Q: What does r2SCAN+rVV10 give for cubic LuPd(110) on top of quartz-type AlAsO4(01-12)?
A: The shortest distance across is 2.15 Å and the interface dipole is -1.78 eV.

Task: estimate the r2SCAN+rVV10 and PBEsol result for AgGdSe2 (I41md).
Answer: strongest infrared line 177 cm-1, strongest infrared line's intensity 421 km/mol, total infrared intensity 1074 km/mol and highest polar longitudinal frequency 206 cm-1

Q: What does r²SCAN give for CoRu5(10-10) surface (R32) (6.6 Å film)?
A: The mean distance to the nearest neighbour is 2.543 Å, the distance between the film's outermost nuclei is 5.208 Å and the shortest distance between two atoms is 2.497 Å.

Task: estimate the B3PW91 result for KNaS (P4/nmm).
Answer: theoretical band gap 3.17 eV

Q: What does r²SCAN give for Au2Cs2S4Ti (C222)?
A: The density is 5.616 g/cm³, the mean distance to the nearest neighbour is 2.625 Å, the lattice constant a is 5.979 Å, the lattice constant b is 13.87 Å, the lattice constant c is 5.959 Å and the mean distance from Au to its 4 nearest neighbours is 2.530 Å.

Q: What does r2SCAN+rVV10 with HSE06 band edges give for a vacant O site (Va_O) in C3H3InO6 (P63) (site 6c at 0.15 0.54 0.93) (remark: further charges may be stable)?
A: The zero phonon line (electron capture at charge +2) is 4.03 eV.

Task: estimate the GGA-PBEsol result for AuKS2 (P4/mbm).
Answer: static dielectric constant 9.8

Task: estimate the r²SCAN result for CeLi2P2(10-11) surface (P-3m1) (Li-terminated, with P beneath).
Answer: surface energy 0.64 J/m²

Q: What does r2SCAN shifted to the HSE06 gap give for FeH6Li4 (Im-3m)?
A: The onset of direct absorption at 10 per μm is 4.69 eV, the direct absorption at 589 nm is 0.00 per μm and the efficiency of an ideal solar cell 0.5 μm thick by direct absorption is 0.0 %.

Q: What does HSE06 give for AuKPuSe3 (Cmcm)?
A: The theoretical band gap is 0.51 eV.

Task: estimate the SevenNet-0 (machine-learned potential) result for Co2GaBiO6 (R3) (remark: not the ground state).
Answer: volume 11.1 Å³ per atom

Task: estimate the r²SCAN result for Ti8Nb2CrSb5 (I422).
Answer: formation energy -0.45 eV per atom

Q: What does r2SCAN+rVV10 give for C10H18N2O8Zn (P21/c)?
A: The quadrupole coupling size (Zn) is 9.89 MHz and the highest NQR line (Zn) is 2.94 MHz.

Task: estimate the LDA result for WMo (Fd-3m).
Answer: Poisson's ratio (Hill average) 0.305, longitudinal speed of sound in a polycrystal 5.793 km/s, transverse speed of sound in a polycrystal 3.067 km/s and elastic Debye temperature 411.4 K

Task: estimate the r²SCAN result for Aurivillius-phase Bi2Nb2O9Sr (Cmc21).
Answer: formation energy -2.50 eV per atom

Q: What does r²SCAN give for Ag8Al4Sr (I4/mmm)?
A: The resistivity times mean free path along worst axis is 19.7 ×10⁻¹⁶ Ω m².

Task: estimate the r2SCAN+rVV10 result for K2P2S6(110) surface (Immm).
Answer: surface ionization energy 5.46 eV

Task: estimate the r²SCAN result for Ru6Sc5Ti (Immm).
Answer: interband ε2 (0.5 eV) 29, interband ε2 (0.75 eV) 15, interband ε2 (1 eV) 5.7, interband ε2 (1.25 eV) 3.1, interband ε2 (1.5 eV) 6.2 and interband ε2 (2 eV) 13

Task: estimate the r²SCAN result for CuHf4Ru3 (Pmmm).
Answer: elastic constant (C44) 42.8 GPa, elastic constant (C55) 78.9 GPa and elastic constant (C66) 79.9 GPa

Task: estimate the r²SCAN result for Hf2TiN4 (Fd-3m).
Answer: density 8.76 g/cm³, energy above competing phases 107 meV/atom and cohesive energy 6.93 eV/atom

Q: What does HSE06 give for PdSiZr (P21/m)?
A: The theoretical band gap is 0.00 eV.

Q: What does r2SCAN+rVV10 give for C17H13N3O2S (P-1)?
A: The energy above hull is 221 meV/atom, the cohesive energy is 5.22 eV/atom and the density is 1.53 g/cm³.

Task: estimate the r²SCAN result for Sc2Pd5Ag (Pbam).
Answer: mean ε2 of the transitions between bands from 800 to 2500 nm 6.8, mean absorption of a small sphere in water from 700 to 1350 nm 2.0 μm² per μm³ and mean absorption of a small sphere in water from 400 to 700 nm 8.7 μm² per μm³

Q: What does r²SCAN give for WNi15Al4 (P4/mmm)?
A: The formation energy is -0.36 eV per atom.